Simulation summary

| compound | space group | case | theory | remark | result |
|---|---|---|---|---|---|
| KLi$_{2}$AsS$_{4}$ | I$\bar{4}$2m, #121 | - | DFT (r2SCAN) | - | abs(C$_{Q}$) for Li 0.139 MHz; highest Li NQR frequency 0.070 MHz; electric field gradient V$_{zz}$ at As -0.11 ×10²¹ V/m²; electric field gradient asymmetry η at the arsenic nucleus 0.00; abs(C$_{Q}$) for As 0.826 MHz; highest As NQR frequency 0.413 MHz |
| Cu$_{2}$ZnGeTe$_{2}$S$_{2}$ | C2, #5 | p-type carriers | r²SCAN + SOC | The undoped crystal's own electrons and holes change the coefficient by 10 μV/K or more up to 10¹⁹ per cm³ at 600 K and up to 10²⁰ at 900 K, and the second set's often at heavier doping and lower temperature too. Those values, of which some even have their sign reversed, hang on the gap, and on giving electrons and holes the same relaxation time. r2SCAN usually makes a gap too narrow. HSE06 gives these bands a gap of 0.93 eV | maximum PF/τ at 300 K 13 ×10¹⁰ W/(m K² s); maximum PF/τ at 600 K 41 ×10¹⁰ W/(m K² s); maximum PF/τ at 900 K 67 ×10¹⁰ W/(m K² s) |
| PoBiBr | P3m1, #156 | - | rev-vdW-DF2 | - | calculated direct band gap 0.630 eV |
| ReAlSi | I4mm | temperature: 300 | DFT (r2SCAN) | - | lattice thermal conductivity along the most conductive direction at 300 K (BTE, r2SCAN) 24.62 W/m·K; lattice contribution to the thermal conductivity at 300 K (directional average, single isotope per element, r2SCAN + BTE) 24.35 W/m·K; four-phonon contribution to the total scattering rate of heat-carrying phonons at 300 K (BTE, r2SCAN) 2.2 %; phonon mean free path at which the normalized cumulative κ$_{L}$ reaches 0.5 (BTE with r2SCAN, T = 300 K) 68.4 nm; lattice thermal conductivity along the a axis at 300 K from the Boltzmann transport equation with r2SCAN 24.62 W/m·K; r2SCAN lattice thermal conductivity κ$_{L}$ in the b direction at 300 K from the phonon Boltzmann equation 24.62 W/m·K |
| Au$_{2}$AgInSb | P3m1, #156 | - | hybrid DFT (HSE06) | - | D(E) averaged from about 0.4 eV below to about 0.4 eV above E$_{F}$ 0.324 states/eV per atom |
| Y2GaSiI2 | P3m1 | - | r²SCAN+rVV10 | - | d$_{NN}$(Ga–Si) 2.40 Å; d$_{NN}$(Y–Ga) 2.95 Å; d$_{NN}$(Y–Si) 2.96 Å; d$_{NN}$(Y–I) 3.11 Å |
| Ba$_{5}$Nb$_{2}$O$_{10}$(110) surface | Cmc2$_{1}$, #36 | terminated by half a layer of Ba$_{4}$O$_{2}$, with O beneath | DFT (r2SCAN) | - | E − E$_{VBM}$ of occupied surface states 0.31 eV; isotropic surface stress f (tensile positive) 0.6 N/m |
| LaZnSbO | P4/nmm, #129 | Sb-on-O antisite defect (Sb$_{O}$) | r²SCAN with HSE06 band edges | - | (+/-) transition level above the valence band 0.33 eV; (+/-) transition level below the conduction band 0.25 eV |
| LiTl$_{3}$Te$_{2}$S$_{6}$ | C2/m, #12 | - | DFT (r2SCAN) | - | formation energy per atom -0.36 eV atom⁻¹ |
| BeMgO$_{2}$ | I$\bar{4}$2d, #122 | - | PBEsol+U+SOC | - | calculated direct band gap 4.622 eV |
| CH$_{5}$ClN$_{6}$ | P2$_{1}$/c, #14 | - | r²SCAN+rVV10 | - | m$_{e}$* (DOS) 4.4 m_0; N$_{C}$ (300 K) 2.3e+20 cm⁻³; ΔE to next CB 0.00 eV; effective mass of holes 6.3 m_0; hole DOS mass m$_{dh}$ 8.1 m_0; effective density of states in the valence band at 300 K 5.8e+20 cm⁻³ |
| FeCoNi$_{6}$ | Cmcm, #63 | - | PBEsol+DMFT | - | maximum long-time d-shell magnetic moment in the paramagnetic phase 2.584 μ_B; maximum equal-time d-shell moment 2.791 μ_B |
| YCo$_{4}$Sn$_{2}$Ge$_{4}$ | I$\bar{4}$2m, #121 | - | DFT (PBEsol) | - | bulk modulus K 136 GPa |
| amorphous Ge50Te30Se20 | - | - | r²SCAN+rVV10 | a learned potential made the glass; this method failed its lab check; its conductivities tend to be low | κ$_{AF}$ at 600 K 0.189 W/m·K |
| Ti$_{4}$GaSiN$_{2}$ | P$\bar{6}$m2, #187 | - | hybrid DFT (HSE06) | - | D(E) averaged from about 0.2 eV below to about 0.2 eV above E$_{F}$ 0.373 states/eV per atom |
| SrNi3Sn2 | P63/mmc | - | DFT (r2SCAN) | - | average volume per atom 19.5 Å3/atom |
| HfPt$_{5}$As | P4/mmm, #123 | - | DFT (r2SCAN) | - | Hf 5d orbital occupancy per atom 2.8; E$_{F}$-referenced center of mass of the occupied Hf 5d partial DOS -4.47 eV; Pt 5d orbital occupancy per atom 8.9; E$_{F}$-referenced center of mass of the occupied Pt 5d partial DOS -4.13 eV; As 4s orbital occupancy per atom 1.7; E$_{F}$-referenced center of mass of the occupied As 4s partial DOS -12.78 eV |
| Rh$_{2}$P(100)/NaCl(100) contact | - | - | r²SCAN+rVV10 with HSE06 band edges | this method failed a lab check: a barrier's change between two metals on one substrate | n-type SBH 1.61 eV; p-type SBH 5.07 eV |
| RaEuTa$_{2}$O$_{7}$ | Immm, #71 | - | DFT (r2SCAN) | - | d$_{NN}$(Ta–O) 1.86 Å; d$_{NN}$(Eu–O) 2.54 Å; d$_{NN}$(Ra–O) 2.76 Å |
| Hf2Zr2S5Se3 | Pm | +1.5% shear strain between [100] and [010] | r²SCAN+D3(BJ) | - | direction-averaged hole mass m$_{h}$ (harmonic mean) 0.306 m_0; strain-induced change in total energy 0.914 meV/atom; tangential stress 0.829 GPa |
| LiHo$_{3}$Ge$_{2}$O$_{8}$F$_{2}$ | C2/c, #15 | H interstitial (H$_{i}$) | r²SCAN with HSE06 band edges | 4f levels left out | (+/-) transition level above the valence band 4.18 eV; (+/-) transition level below the conduction band 2.00 eV |
| Zr$_{4}$PSe$_{5}$ | C2/m, #12 | neutral P monovacancy (V$_{P}$), P-rich growth conditions | DFT (r2SCAN) | - | E$_{f}$ 4.00 eV |
| AgCuCdSnSe$_{2}$S$_{2}$ | P$\bar{4}$, #81 | (2,2) superlattice | DFT (PBEsol) | - | reflectivity R(λ = 589 nm) 22.34 %; refractive index at 589 nm 2.548; extinction coefficient k at 589 nm 0.731; refractive index at 193 nm 1.937; extinction coefficient k at 193 nm 1.953 |
| FePtSi | Pnma, #62 | - | DFT (r2SCAN) | - | max. atomic moment 2.64 μ_B; magnetisation μ$_{0M}$ 0.00 T; absolute spin polarisation at the Fermi level 0.00 %; E(lowest non-FM order) − E(FM) -17.2 meV per magnetic atom |
| Fe2(SO4)3 | R-3 | (0001) surface, ending in Fe over 3 O, from the bulk band edges | r²SCAN+U | - | surface electron affinity 6.80 eV |
| YSbSe | I4/mmm, #139 | - | SevenNet-0 (machine-learned potential) | - | c$_{44}$ 11.41 GPa; Poisson's ratio (Voigt–Reuss–Hill average) 0.344; longitudinal wave speed c$_{L}$ in a polycrystal 3.807 km/s; shear sound speed (polycrystalline) 1.858 km/s; Debye temperature from elastic wave velocities 209.8 K |
| ordered CuGaTe$_{1.5}$S$_{0.5}$ | C2, #5 | p-type carriers | HSE06 + SOC | - | thermopower at 600 K for a doping level of 1e+18 cm⁻³ 562 uV/K; thermopower at 600 K for a doping level of 1e+19 cm⁻³ 367 uV/K; thermopower at 600 K for a doping level of 1e+20 cm⁻³ 189 uV/K; thermopower at 600 K for a doping level of 1e+21 cm⁻³ 76 uV/K |
| BaAg$_{2}$CuF$_{8}$ | I$\bar{4}$, #82 | - | DFT (r2SCAN) | - | magnetic moment 0.08 μB per atom |
| Ni$_{6}$Zn$_{2}$C | Fm$\bar{3}$m, #225 | - | DFT (r2SCAN) | - | shear modulus μ 83.3 GPa; elastic modulus 220 GPa; Poisson's ratio 0.32; crystal density 8.71 g/cm3; K 207 GPa; elastic anisotropy index Aᵁ 0.52 |
| Y$_{3}$Co | Pnma, #62 | - | DFT (r2SCAN) | - | Y 4d orbital occupancy per atom 2.1; E$_{F}$-referenced center of mass of the occupied Y 4d partial DOS -1.31 eV; Co 3d orbital occupancy per atom 7.9; E$_{F}$-referenced center of mass of the occupied Co 3d partial DOS -1.68 eV |
| Li$_{3}$Mg$_{5}$SnAs$_{3}$ | R3m, #160 | - | DFT (r2SCAN) | - | energy spacing of the two uppermost valence bands 0.00 eV |
| DyCuW2O8 | P-1 | (001) surface, ending in half a plane of Cu over O, from the bulk band edges | hybrid DFT (HSE06) | 4f levels left out | surface electron affinity 4.56 eV |